- Sc4B3C in R-3m, pair: B C: PET-MAD, in a cluster expansion on structures that the potential relaxed and DFT didn't cluster-expansion antisite content at 1000 K based on a machine-learning force field 0.0 %, ordering energy from an MLIP-based cluster expansion 264 meV atom⁻¹
- ScHfN2 in R-3m, pair: Hf Sc: PET-MAD, in a cluster expansion on structures that the potential relaxed and DFT didn't cluster-expansion antisite content at 1000 K based on a machine-learning force field 50 %, ordering energy from an MLIP-based cluster expansion 7 meV atom⁻¹